Computed values

Within DFT-PBEsol, Ag2BaTe2 (space group Pnma) is found to have a unit cell volume (Z = 4) of 575.1 Å³. Pd3Rb2Se4 (space group Fddd) was studied in PET-OMAD-S (machine-learned potential), where its unit cell volume equals 1902 Å³ and its number of formula units Z equals 8. Within DFT-PBEsol, Y5Si2O12 (space group C2/m) is found to have a unit cell volume of 455.8 Å³ and a number of atoms in the cell of 38. Within DFT-PBE, In2TiBr6 (space group Fm-3m) is found to have a unit cell volume (36 atoms) of 1153 Å³. Zn3Mn (space group R-3m) was studied in DFT (LDA) (remark: not the ground state; doubtful), where its unit cell volume (hexagonal axes, 12 atoms) equals 145.9 Å³ and its volume per atom equals 12.15 Å³. Within DFT-PBE, Ga2BaGe2 (space group I4/mmm) is found to have a unit cell volume (10 atoms) of 241.4 Å³ and a volume per atom of 24.14 Å³. Within DFT-HSE06, LaNbO4 (space group I41/a) is found to have a unit cell volume of 338.5 Å³ and a number of atoms in the cell of 24. Within r2SCAN+rVV10, RbSc3O5 (space group C2/m) is found to have a unit cell volume (36 atoms) of 501.1 Å³. Al4PN3 (space group Pm-3m) was studied in DFT-PBEsol, where its unit cell volume equals 83.23 Å³ and its number of atoms in the cell equals 8. Within DFT-r2SCAN, EuF3 (space group Pnma) is found to have a unit cell volume (16 atoms) of 203.5 Å³. AlHg2 (space group Cmmm) was studied in PET-MAD-S 1.6 (machine-learned potential), where its unit cell volume (12 atoms) equals 266.9 Å³ and its volume per atom equals 22.24 Å³. Ga3Al2P2As3 (space group R3m) was studied in DFT (LDA), where its unit cell volume (hexagonal axes) equals 638.9 Å³ and its number of formula units Z equals 3.